trigonal BaSi2 (space group P-3m1), -0.75% biaxial strain in the (10-10) plane; PBEsol; lowest optical phonon at the zone centre (negative if imaginary): 146.1 cm⁻¹
Ca₂SrBr₆ (space group P6̄2m); HSE06; lowest optical phonon at the zone centre (negative if imaginary): -82.73 cm⁻¹